| Compound | Symmetry | Theory | Result |
|---|---|---|---|
| GeMo2O7 | P21/c | r²SCAN+rVV10 | unit-cell volume (80 atoms) 864.0 Å³ |
| AgCd2GaS4 | Pmn21 | GGA-PBEsol | unit-cell volume 365.5 Å³; number of atoms in the cell 16 |
| InAl₄NAs₄ | Imm2 | r²SCAN | unit-cell volume 418.0 Å³; number of formula units Z 2 |
| CsK₂HSe₂O₈ | Cm | GGA-PBEsol | unit-cell volume (28 atoms) 481.2 Å³ |
| FeSn4 | Cmme | r²SCAN | unit-cell volume 500.6 Å³; number of formula units Z 4 |
| B-phase VO₂ | - | GGA-PBEsol | unit-cell volume 265.8 Å³; number of formula units Z 8 |
| RbRhTe2 | R-3m | r²SCAN | unit-cell volume (hexagonal axes) 354.5 Å³; number of atoms in the cell 12; volume per atom 29.54 Å³ |
| Ti₃Te₂S₂Cl₄ | P2/m | HSEsol | unit-cell volume (Z = 1) 274.7 Å³ |
| MgCuAu6 | P4/mmm | r²SCAN | unit-cell volume (Z = 1) 133.4 Å³ |
| InAlAsSb | P4/mmm | HSE12 | unit-cell volume 91.74 Å³; number of formula units Z 1 |
| MoAu₂Cu | P4/mmm | AM05 | unit-cell volume 59.78 Å³; number of formula units Z 1 |
| LiTaWO6 | Ima2 | r²SCAN | unit-cell volume (Z = 4) 562.7 Å³; volume per atom 15.63 Å³ |
| Cs₂RbCuF₆ | Fm3̄m | MACE-MPA-0 (machine-learned potential) | unit-cell volume 802.0 Å³; number of formula units Z 4 |
| antiperovskite La₃AlN | Pm3̄m | r²SCAN | unit-cell volume (Z = 1) 132.6 Å³ |
| rock-salt TaC | Fm3̄m | optB88-vdW | unit-cell volume 90.14 Å³; number of atoms in the cell 8 |
| Mg₃SiPN₅ | P2₁/c | r²SCAN+rVV10 | unit-cell volume (40 atoms) 428.8 Å³ |
| ScAlO₃ | P6₃cm | r²SCAN | unit-cell volume 307.2 Å³; number of formula units Z 6 |
| GeSc₄Te₇ | P3̄m1 | r²SCAN+rVV10 | unit-cell volume 353.5 Å³; number of atoms in the cell 12 |
| WSF₄ | Pca2₁ | r²SCAN+rVV10 | unit-cell volume 828.0 Å³; number of atoms in the cell 48; volume per atom 17.25 Å³ |
| SrSnS₂F | P4/nmm | r²SCAN | unit-cell volume 214.5 Å³; number of atoms in the cell 10 |
| CaMg4Zn | Pmma | r²SCAN | unit-cell volume (12 atoms) 288.1 Å³ |
| NaYF4 | P4/mmm | r²SCAN | unit-cell volume 78.06 Å³; number of atoms in the cell 6 |
| Ba4P2O | Cmce | B1WC | unit-cell volume (Z = 4) 855.2 Å³ |
| RuIr | P4/nmm | LDA | unit-cell volume 53.98 Å³; number of formula units Z 2 |